{"compound": "W2MoReS8", "space_group": "No. 44", "system": "Ta_W, 1 of 4 replaced", "method": "SG4", "remark": "doubtful: it includes the strain energy of another functional's geometry", "energy of substitution [eV]": -0.92}
{"compound": "Fe15Pd", "space_group": "No. 221", "method": "r²SCAN", "μ_Pd [μB]": 0.51}
{"compound": "melt-quenched amorphous SiO2-CaO-B2O3-Al2O3 (25.4 mol% CaO, 6.6 mol% B2O3 and 3.9 mol% Al2O3, balance SiO2)", "method": "r²SCAN", "remark": "a learned potential made the glass", "static dielectric constant": 5.960}
{"compound": "ZnZrN", "space_group": "No. 129", "method": "r²SCAN", "magnetic moment [Bohr magnetons per atom]": 0.00}
{"compound": "Sr3AlTi2O9", "space_group": "P-3m1", "method": "r²SCAN", "mean atoms-in-molecules (AIM) charge on Sr [e]": 1.62, "mean atoms-in-molecules (AIM) charge on Al [e]": 2.60, "mean atoms-in-molecules (AIM) charge on Ti [e]": 2.33, "mean atoms-in-molecules (AIM) charge on O [e]": -1.35}
{"compound": "film of ZnTe(100) (F-43m) on CdSe(100) (F-43m), lattice match 3", "measured": "the interface of CdSe with ZnTe (zincblende): valence band offset = 0.64 eV (ZnTe's edge is the higher)", "method": "HSE", "valence band lineup (ZnTe measured from CdSe) [eV]": 0.90}
{"compound": "melt-quenched amorphous Hf0.1818Si0.1818N0.1818O0.4545", "system": "Zr_Hf", "method": "HSE", "remark": "this method missed its lab check in oxides; a learned potential made the glass", "σ[ε_vert(-1→0) − E_VBM] over sites [eV]": 0.19}
{"compound": "orthorhombic WO3", "space_group": "No. 60", "system": "under 3 GPa pressure", "method": "GGA-PBEsol", "lowest zone-center optical phonon frequency (negative if imaginary) [1/cm]": -48.45}
{"compound": "SrAg2Ta2O7", "space_group": "No. 71", "method": "r²SCAN", "principal component of the electric field gradient at the silver site [×10²¹ V/m²]": -2.37, "Ag quadrupolar asymmetry parameter ηQ": 0.97, "principal component of the electric field gradient at the strontium site [×10²¹ V/m²]": -0.28, "Sr quadrupolar asymmetry parameter ηQ": 0.52, "magnitude of the Sr quadrupole coupling constant [MHz]": 2.05, "highest nuclear quadrupole resonance frequency of strontium [MHz]": 0.335}
{"compound": "CaAu2GeSe2S2", "space_group": "No. 5", "method": "r²SCAN+rVV10", "hull distance [meV/atom]": 89, "E_coh [eV per atom]": 3.88, "D_calc [g/cc]": 6.17, "DFT+SOC formation energy [eV per atom]": -0.683}
{"compound": "ordered Cs0.5Rb0.5AuO", "space_group": "No. 38", "method": "r²SCAN+rVV10", "Au–O nearest-neighbor distance [angstrom]": 2.02, "Cs–O nearest-neighbor distance [angstrom]": 2.89, "Rb–O nearest-neighbor distance [angstrom]": 2.89}
{"compound": "AcFeCoB2", "space_group": "I-4m2", "method": "r²SCAN", "CIELAB lightness L*": 72, "colour parameter a*": 3, "b* value": 5, "colour coordinate C* (CIELAB)": 6}
{"compound": "GeSiSe3", "space_group": "No. 12", "method": "r²SCAN+rVV10", "percent a-axis strain at 1% volumetric strain": 0.18, "percentage b-axis strain at 1% volumetric strain": 0.07, "percentage lattice strain Δc/c at 1% volume dilatation": 0.75}
{"compound": "MnPd2F8", "space_group": "C2/c", "method": "r²SCAN+U", "elastic modulus c44 [GPa]": 6.1, "elastic modulus c55 [GPa]": 25.4, "elastic modulus c66 [GPa]": 11.5, "elastic modulus c15 [GPa]": 14.2, "elastic modulus c25 [GPa]": 2.5, "elastic modulus c35 [GPa]": -23.6}
{"compound": "I-42d AgGaS2(103) on I-42d CuAlSe2(103), fit 2", "method": "r²SCAN+rVV10", "remark": "not checked against measurements", "valence band lineup (AgGaS2 measured from CuAlSe2) [eV]": -0.71, "conduction band lineup (AgGaS2 measured from CuAlSe2) [eV]": -0.66}
{"compound": "P63/mmc Co(0001) on Fm-3m TaN(100)", "method": "r²SCAN+rVV10", "work of separation (WoS) [J/m²]": 3.22, "shortest distance across the interface [angstrom]": 2.49, "work function of Co minus that of TaN [eV]": 1.92}
{"compound": "SrCuAu4Ga2", "space_group": "No. 166", "method": "r²SCAN", "Sr 4d partial density of states at the Fermi level per eV per Sr atom": 0.38, "Cu 3d partial density of states at the Fermi level per eV per Cu atom": 0.097, "Au 5d partial density of states at the Fermi level per eV per Au atom": 0.096, "Ga 4s partial density of states at the Fermi level per eV per Ga atom": 0.11, "Ga 4p partial density of states at the Fermi level per eV per Ga atom": 0.50}
{"compound": "RbSrBiBr6", "space_group": "No. 163", "method": "r²SCAN+rVV10", "principal component of the electric field gradient at the bromine site [×10²¹ V/m²]": 20.0, "Br quadrupolar asymmetry parameter ηQ": 0.36, "magnitude of the Br quadrupole coupling constant [MHz]": 150, "highest nuclear quadrupole resonance frequency of bromine [MHz]": 76.4}
{"compound": "LaLu2Co2B2O3", "space_group": "No. 139", "method": "r²SCAN+rVV10", "theoretical energy gap [eV]": 0.00}
{"compound": "Gd3Ag3Ge2Si", "space_group": "No. 189", "method": "r²SCAN", "mean atoms-in-molecules (AIM) charge on Gd [e]": 1.53, "mean atoms-in-molecules (AIM) charge on Ag [e]": -0.43, "mean atoms-in-molecules (AIM) charge on Ge [e]": -1.29, "mean atoms-in-molecules (AIM) charge on Si [e]": -0.73}
{"compound": "CaY2IrO6", "space_group": "P21/c", "method": "r²SCAN", "hull distance [meV/atom]": 95, "E_coh [eV per atom]": 6.24, "D_calc [g/cc]": 6.66, "DFT+SOC formation energy [eV per atom]": -2.809, "SOC-corrected cohesive energy [eV per atom]": 6.18}
{"compound": "Ta2Mo3W3", "space_group": "Pmmm", "system": "1 + 1 superlattice", "method": "PET-OMAD-S (machine-learned potential)", "bulk elastic modulus [GPa]": 256}
{"compound": "Al3PAs2", "space_group": "No. 5", "method": "r²SCAN+rVV10", "formation energy per atom [eV per atom]": -0.65}
{"compound": "YHf5", "space_group": "P-62m", "method": "r²SCAN", "ε′(633 nm)": 4.7, "imaginary dielectric function ε2(633 nm)": 25}